According to SevenNet-l3i5+D3(BJ) (machine-learned potential), Cs2MoOF5 (I4mm) has a lowest optical phonon at the zone centre (negative if imaginary) of 36.82 cm⁻¹. At the SevenNet-l3i5 (machine-learned potential) level, MoPt (Pmma, no. 51) shows a lowest optical phonon at the zone centre (negative if imaginary) of 48.06 cm⁻¹. At the r²SCAN level, bixbyite In2O3 (Ia-3) (+2.4% biaxial strain in the (001) plane) shows a lowest optical phonon at the zone centre (negative if imaginary) of 98.40 cm⁻¹, a mean electronic relative permittivity of 4.424 and a long-wavelength refractive index (mean over directions) of 2.103. Experimentally, unstrained In2O3 (Ia-3) has an electronic permittivity of 4.5 and a refractive index of 1.95 (at 1250 nm). According to r²SCAN+D3(BJ)-ATM, LaHfNbO₆ (P3̄1c, no. 163) (-1% biaxial strain parallel to (0001)) has a lowest optical phonon at the zone centre (negative if imaginary) of 65.44 cm⁻¹, a mean electronic relative permittivity of 4.307, a long-wavelength refractive index (mean over directions) of 2.075 and a birefringence (extraordinary less ordinary index) of -0.163. At the r²SCAN level, Cs₂Cd₃Zr₂S₈ (P1̄, no. 2) shows a lowest optical phonon at the zone centre (negative if imaginary) of 19.06 cm⁻¹, a mean electronic relative permittivity of 4.462 and a long-wavelength refractive index (mean over directions) of 2.112. According to DFT-LDA, MnRhNiGa (Pmmm, no. 47) has a lowest optical phonon at the zone centre (negative if imaginary) of 139.7 cm⁻¹. At the GGA-PBEsol level, Mn₄SnC₂As (P6̄m2, no. 187) (remark: not the ground state) shows a lowest optical phonon at the zone centre (negative if imaginary) of 83.98 cm⁻¹. According to PET-OMat-S (machine-learned potential), BaCaNb₂B₈ (Immm, no. 71) has a lowest optical phonon at the zone centre (negative if imaginary) of 92.23 cm⁻¹. At the MACE-MPA-0 (machine-learned potential) level, GaGe₂Sb (I4̄2d, no. 122) (at p = 4.5 GPa) shows a lowest optical phonon at the zone centre (negative if imaginary) of 34.72 cm⁻¹. At the HISS level, cubic perovskite strontium ferrate(IV) (+4.5% strain along [001], no Poisson relaxation) shows a lowest optical phonon at the zone centre (negative if imaginary) of 137.6 cm⁻¹. According to MACE-MPA-0 (machine-learned potential), Mo2Co3Ni (P-6m2) has a lowest optical phonon at the zone centre (negative if imaginary) of 57.49 cm⁻¹. At the SevenNet-l3i5 (machine-learned potential) level, strontium magnesium tetrafluoride (I4₁/a, no. 88) shows a lowest optical phonon at the zone centre (negative if imaginary) of 80.38 cm⁻¹. At the GGA-PBEsol level, Y4HfZrN6 (C2/m) (-3.6% biaxial strain in the (001) plane, other dimensions held) shows a lowest optical phonon at the zone centre (negative if imaginary) of 146.2 cm⁻¹. According to GGA-PBEsol, MgAgAl4 (C2/m) (+0.8% biaxial strain in the (001) plane) has a lowest optical phonon at the zone centre (negative if imaginary) of 81.09 cm⁻¹. According to GGA-PBEsol, CaLi₂Zn₂ (I4/mmm, no. 139) (in the unit cell of CaCu₂Zn₂) has a lowest optical phonon at the zone centre (negative if imaginary) of 70.49 cm⁻¹. According to r²SCAN, Cu₂CdSiSe₄ (Pmn2₁, no. 31) (shear strain of +6.75% between the [100] and [001] directions) has a lowest optical phonon at the zone centre (negative if imaginary) of 40.57 cm⁻¹. According to CHGNet 0.3.0 (machine-learned potential), Ti₄Co₇Ni (P2/m, no. 10) has a lowest optical phonon at the zone centre (negative if imaginary) of -101.1 cm⁻¹. At the MACE-MPA-0 (machine-learned potential) level, Zr₂AlIn (I4/mmm, no. 139) shows a lowest optical phonon at the zone centre (negative if imaginary) of 107.6 cm⁻¹. At the r²SCAN+D3(BJ)-ATM level, RbK2NaBr4 (P2/m) (+1.5% biaxial strain in the (001) plane) shows a lowest optical phonon at the zone centre (negative if imaginary) of 38.43 cm⁻¹, a mean electronic relative permittivity of 2.506 and a long-wavelength refractive index (mean over directions) of 1.583. According to optPBE-vdW, CrB-type YSi (Cmcm) (-4.5% uniaxial strain along [010], other dimensions held) has a lowest optical phonon at the zone centre (negative if imaginary) of 153.6 cm⁻¹. According to GGA-PBEsol, Zn₂Pb₂Bi₃As (C2, no. 5) has a lowest optical phonon at the zone centre (negative if imaginary) of 22.76 cm⁻¹. At the MACE-MPA-0 (machine-learned potential) level, MgSc3N (Cmmm) shows a lowest optical phonon at the zone centre (negative if imaginary) of 121.0 cm⁻¹. According to BEEF-vdW, HgCd₃O₄ (Pmmm, no. 47) (ε_[010] = +3%, uniaxial) has a lowest optical phonon at the zone centre (negative if imaginary) of 70.62 cm⁻¹. According to GGA-PBEsol, Rb₂SnH₅F (I4mm, no. 107) has a lowest optical phonon at the zone centre (negative if imaginary) of 63.71 cm⁻¹. According to SevenNet-l3i5+D3(BJ) (machine-learned potential), Rb3Li2I5 (Immm) has a lowest optical phonon at the zone centre (negative if imaginary) of 23.70 cm⁻¹. According to r²SCAN, Rb₂CaThS₄ (P2/m, no. 10) has a lowest optical phonon at the zone centre (negative if imaginary) of 63.08 cm⁻¹, a mean electronic relative permittivity of 4.124 and a long-wavelength refractive index (mean over directions) of 2.031. At the r²SCAN level, RbNa₂AgO₂ (Pnnm, no. 58) (in the unit cell of RbNa₂AuO₂) shows a lowest optical phonon at the zone centre (negative if imaginary) of 41.98 cm⁻¹. At the r²SCAN level, FrAgF5 (C2/m) shows a lowest optical phonon at the zone centre (negative if imaginary) of 49.15 cm⁻¹. According to HSE, V₂GeN (P6₃/mmc, no. 194) (in the unit cell of Ti₂GeN) has a lowest optical phonon at the zone centre (negative if imaginary) of 43.32 cm⁻¹. At the GGA-PBEsol level, CsK₂BiF₆ (R3, no. 146) shows a lowest optical phonon at the zone centre (negative if imaginary) of 57.63 cm⁻¹, a mean electronic relative permittivity of 2.248, a long-wavelength refractive index (mean over directions) of 1.499 and a birefringence (extraordinary less ordinary index) of -0.017. At the GGA-PBEsol level, LiTaRuGe (F-43m) shows a lowest optical phonon at the zone centre (negative if imaginary) of 175.4 cm⁻¹, a mean electronic relative permittivity of 21.62, a mean lattice thermal conductivity at 300 K of 21.83 W/(m K), a mean lattice thermal conductivity at 300 K with a single isotope of each element of 24.07 W/(m K), a long-wavelength refractive index (mean over directions) of 4.650 and a birefringence (extraordinary less ordinary index) of 0.000. At the GGA-PBEsol level, Ti₄CuC₂Sb (P6̄m2, no. 187) shows a lowest optical phonon at the zone centre (negative if imaginary) of 59.59 cm⁻¹.